r2SCAN predicts that tetragonal Ta₅Sb₄ (I4/m, tetragonal) has a cell volume V of 379.8 Å³, a number of formula units Z of 2 and a volume per atom of 21.10 Å³. PBEsol predicts that rhombohedral Ag₃Cs₃Sb₂ (R3̄m, rhombohedral) has a cell volume V (hexagonal axes, 24 atoms) of 854.7 Å³. r2SCAN predicts that FeB2 (Pnma) has a cell volume V (12 atoms) of 84.96 Å³. HSE06 gives monoclinic In₃LaS₆ (P2₁/m, monoclinic) a cell volume V (20 atoms) of 449.4 Å³. PBE+D3(BJ) predicts that orthorhombic AlGaP₂N₄ (Pmm2, orthorhombic) has a cell volume V of 88.26 Å³ and a number of formula units Z of 1. r2SCAN gives orthorhombic Fe₇Cr₅Y (Imm2, orthorhombic) a cell volume V of 359.6 Å³ and a number of formula units Z of 2. r2SCAN predicts that orthorhombic Rh₅Fe₃ (Cmmm, orthorhombic) has a cell volume V (16 atoms) of 216.3 Å³ and a volume per atom of 13.52 Å³. rev-vdW-DF2 predicts that monoclinic LaCsP₄O₁₂ (P2₁, monoclinic) has a cell volume V (36 atoms) of 591.5 Å³. PET-OMAD-S (machine-learned potential) predicts that Cu3Au-type Rh₃Hf has a cell volume V of 58.87 Å³ and a number of formula units Z of 1. PET-MAD-S 1.6 (machine-learned potential) predicts that rhombohedral SnSb₇ (R3̄, rhombohedral) has a cell volume V (hexagonal axes) of 728.1 Å³ and a number of atoms in the cell of 24. r2SCAN+U predicts that monoclinic Pu₃U₂O₁₀ (C2/m, monoclinic) has a cell volume V of 400.2 Å³ and a number of atoms in the cell of 30. MACE-MPA-0 (machine-learned potential) predicts that tetragonal Sc₂CsP₂ (I4/mmm, tetragonal) (remark: doubtful: it relaxed to a cell whose proportions differ from the given one's by over 8%) has a cell volume V (10 atoms) of 297.1 Å³.